- ScCo₂Ga₃ (space group P6/mmm): r²SCAN electrons per atom (filled shells, Ga 4p) 2.5, band centre from the Fermi level (filled shells, Ga 4p) -4.02 eV
- MgZr₅N₆ (space group C2/m): r²SCAN+rVV10 resistivity times mean free path 12.3 10⁻¹⁶ Ω m², resistivity times mean free path, along the best axis 9.7 10⁻¹⁶ Ω m², resistivity times mean free path, along the worst axis 17.2 10⁻¹⁶ Ω m², spin polarisation of the current, negative for the minority spin 0.00 %
- Ca₂NiCuP₂ (space group P6̄m2): r²SCAN bulk modulus 87 GPa
- P4/mcc TaTe4(100) on Fm-3m NaCl(110): r²SCAN+rVV10 with HSE06 band edges (remark: this method failed a lab check: a barrier's change between two metals on one substrate) electron barrier 3.60 eV, hole barrier 3.08 eV
- Co2Zn (space group I4/mmm): r²SCAN+SOC spin magnetisation 1.14 T
- rhombohedral perovskite LaGaO₃, nitrogen on the oxygen site: HSE transition level above valence band (0/-1) 1.86 eV, transition level below conduction band (0/-1) 3.62 eV
- HgCd₃Se₄ (space group P4̄3m): r²SCAN band edge's slope at 300 K (conduction edge at a fixed lattice) 0.02 meV/K, band edge's zero point shift (conduction edge at a fixed lattice) -12 meV, band edge's shift at 300 K (conduction edge at a fixed lattice) -6 meV
- K₃Al₂As₃ (space group P2₁/m), native potassium interstitial, optimal growth conditions for forming the defect: r²SCAN+rVV10 with HSE06 band edges formation energy with Fermi level in mid gap 1.40 eV
- VAlB₄ (space group Immm): r²SCAN interband ε2 (3 eV) 12, interband ε2 (5 eV) 11
- RbSn₂(PO₄)₃ (space group R3̄), nickel on the tin site, 6c site (0, 0, 0.15): r²SCAN with HSE06 band edges (remark: further charges may be stable) emission width at 300 K (hole capture at charge -2) 0.65 eV
- TiRuWN₃ (space group P6̄): GGA-PBEsol computed band gap 0.0 eV
- La₂Pd₄PtGe₃ (space group P4̄m2): r²SCAN electrons per atom (filled shells, La 5d) 2.0, band centre from the Fermi level (filled shells, La 5d) -2.65 eV, electrons per atom (filled shells, La 4f) 0.2, band centre from the Fermi level (filled shells, La 4f) -2.02 eV, electrons per atom (filled shells, Pd 4d) 9.2, band centre from the Fermi level (filled shells, Pd 4d) -3.53 eV
- monoclinic HfO₂ (space group P2₁/c): r²SCAN electron mass (at 12° from the normal to the bc plane) 1.1 m_e, electron mass (along b) 1.3 m_e, electron mass (at 12° from c) 5.2 m_e
- Ca₂MgWO₆ (space group I4/m): r²SCAN shifted to the HSE06 gap refractive index at long wavelengths 2.05, electronic permittivity 4.22, refractive index at 589 nm 2.11, birefringence at long wavelengths 0.015, birefringence at 589 nm 0.013, Abbe number 26
- Zn₂Ta₂VO₈ (space group C2/c): r²SCAN+U shifted to the HSE06 gap refractive index at 589 nm (at 33° from c) 2.28, refractive index at 589 nm (along b) 2.31, refractive index at 589 nm (at 34° from a) 2.33
- Mo₂Rh₃Ir₃ (space group Amm2): r²SCAN elastic constant (C11) 625 GPa, elastic constant (C12) 203 GPa, elastic constant (C13) 203 GPa, elastic constant (C22) 579 GPa, elastic constant (C23) 201 GPa, elastic constant (C33) 571 GPa
- HgFe2S2 (space group I4/mmm): r²SCAN+rVV10 shifted to the HSE06 gap computed onset above band gap 0.26 eV, onset of direct absorption at 10 per μm 2.48 eV, direct absorption at 589 nm 2.4 per μm, efficiency of an ideal solar cell 0.5 μm thick by direct absorption 23.4 %
- β-VO(SO4) (space group Pnma): r²SCAN+U mean phonon frequency (V) 330 cm-1, mean phonon frequency (S) 693 cm-1, mean phonon frequency (O) 512 cm-1
- Cu₃Sn₄ (space group C2/m): r²SCAN formation energy 0.1 eV/atom
- C₉H₁₉NO₇ (space group P1): r²SCAN+rVV10 electron density of states mass 13 m_e, effective density of conduction states at 300 K 1.2e+21 per cm³, distance to the next conduction band 0.66 eV, hole mass 26 m_e, hole density of states mass 15 m_e, effective density of valence states at 300 K 1.5e+21 per cm³
- ZnSbF₅ (space group C2/c): r²SCAN hydrostatic bulk modulus 36.4 GPa
- Sc₂Bi₃Sb₃S₁₂ (space group R3): GGA-PBEsol mean electronic relative permittivity 11.25, long-wavelength refractive index (mean over directions) 3.354
- film of monoclinic Zn₃Mo₂O₉(102̄) on monoclinic ZnSiO₃(110): r²SCAN+rVV10 with HSE06 band edges valence offset (film less substrate) 0.73 eV, conduction offset (film less substrate) -0.42 eV
- TiNi₂Pt (space group P4/mmm), (001) plane strained biaxially by -3%: N12 mean Fermi velocity 2.730 10⁵ m/s, energy relative to the unstrained cell 26.54 meV/atom, mean in-plane stress, positive in tension -11.80 GPa
- Bi2O2Se (space group C2/c): HSE06+SOC undoped Seebeck coefficient with scattering by density of states (900 K) -787 μV/K
- Ca₈MgPt₂ (space group C2/m): r²SCAN unscreened plasma energy of free electrons 2.68 eV, least unscreened plasma energy over polarisations 2.54 eV, lowest plasmon 9.36 eV, plasmonic quality −ε1/ε2 at 633 nm 1.1, sunlight absorbed by an opaque piece 33 %, daylight through a 10 nm film 51 %
- Ca₂Rh (space group C2/m): r²SCAN elastic constant (C11) 42.3 GPa, elastic constant (C12) 31.9 GPa, elastic constant (C13) 26.7 GPa, elastic constant (C22) 68.9 GPa, elastic constant (C23) 34.6 GPa, elastic constant (C33) 54.5 GPa
- Sr3Mg2Ga4 (space group C2/m): r²SCAN reflectance (450 nm) 53 %, reflectance (550 nm) 56 %, reflectance (633 nm) 53 %, reflectance (650 nm) 53 %
- Cr₂GeVTe₆ (space group R3): r²SCAN+rVV10 log moment slope with log volume 0.72, hydrostatic bulk modulus 57.6 GPa
- La2FePdN (space group P4/mmm): r²SCAN elastic constant (C11) 160 GPa, elastic constant (C12) 62.8 GPa, elastic constant (C13) 44.3 GPa, elastic constant (C33) 230 GPa, elastic constant (C44) 25.9 GPa, elastic constant (C66) 34.7 GPa
- AuAgCl₆ (space group R3̄), (0001) plane strained biaxially by -1%: HSE lowest optical phonon at the zone centre (negative if imaginary) 55.97 cm⁻¹
- SrC₃I (space group P2₁/m): r²SCAN bulk modulus 51 GPa